Simulation summary

AgCd2GaTe4 (I-42m) by DFT (LDA) → cell volume V (Z = 2) 502.7 Å³, volume per atom 31.42 Å³
MgCd₃Hf₄Bi₄ (Amm2) by DFT-r2SCAN → cell volume V 591.3 Å³, number of atoms in the cell 24, volume per atom 24.64 Å³
rocksalt calcium selenide by DFT-PBEsol → cell volume V 201.5 Å³, number of atoms in the cell 8
CsB4O6 (R-3) by DFT-r2SCAN → cell volume V (hexagonal axes, 66 atoms) 863.3 Å³
cubic perovskite barium iridate by CHGNet 0.3.0 (machine-learned potential) → cell volume V 68.15 Å³, number of atoms in the cell 5, volume per atom 13.63 Å³
CoSiO₄ (I4̄) by DFT-r2SCAN → cell volume V (Z = 2) 205.6 Å³, volume per atom 17.13 Å³
MgNi₂Al (Fm3̄m) by SG4 → cell volume V 200.9 Å³, number of atoms in the cell 16
ordered Sn₀.₅Ge₀.₅ (P4/nmm) by BLYP → cell volume V 104.7 Å³, number of atoms in the cell 4, volume per atom 26.17 Å³
Tl₃La₂YSe₆ (C2/m) by r²SCAN+rVV10 → cell volume V 735.4 Å³, number of formula units Z 2, volume per atom 30.64 Å³
Zn3Mo4S8Cl6 (P312) by r²SCAN+rVV10 → cell volume V (Z = 1) 429.0 Å³
Ca2AlTaO6 (Fm-3m) by revTPSS → cell volume V (Z = 4) 457.3 Å³
NaAgIn₂Te₄ (I4̄2m) by PET-OMat-S (machine-learned potential) → cell volume V (16 atoms) 593.7 Å³
NaAg₃O₂ (Ibam) by DFT-r2SCAN → cell volume V (Z = 4) 380.4 Å³
RbLuGeSe3 (P21/m) by r²SCAN+rVV10 → cell volume V (12 atoms) 354.0 Å³
Kr (Fm-3m) by HSE06+D3 → cell volume V (4 atoms) 218.3 Å³, volume per atom 54.59 Å³
Li₃YSb₂ (P3̄m1) by DFT-r2SCAN → cell volume V (Z = 1) 128.3 Å³
Rh₂Cu₃ (R3̄m) by DFT-r2SCAN → cell volume V (hexagonal axes) 201.1 Å³, number of formula units Z 3, volume per atom 13.40 Å³
FeNi₂W (P4/mmm) by PET-OMat-S (machine-learned potential) → cell volume V 47.11 Å³, number of formula units Z 1
CoGa₂ (I4/mmm) by MACE-MPA-0 (machine-learned potential) → cell volume V 183.7 Å³, number of formula units Z 4, volume per atom 15.31 Å³
rubidium dichloroiodide (Pa3̄) by r²SCAN+rVV10 → cell volume V 545.8 Å³, number of atoms in the cell 16, volume per atom 34.11 Å³
Ru (Fm-3m) by DFT-r2SCAN → cell volume V 54.23 Å³, number of atoms in the cell 4
Sr2PdIn3 (Cm) by DFT-r2SCAN → cell volume V 332.0 Å³, number of formula units Z 2
NaLiClBr (R3m) by MACE-MPA-0 (machine-learned potential) → cell volume V (hexagonal axes) 265.9 Å³, number of formula units Z 3
Sr(OH)F·H₂O (Cm) by r²SCAN+rVV10 → cell volume V 156.8 Å³, number of atoms in the cell 14, volume per atom 11.20 Å³